Computed values

HSE run on Ba2PdThO6 (Fm-3m) finished: computed lowest direct bandgap = 3.66 eV, theoretical density = 7.73 g cm⁻³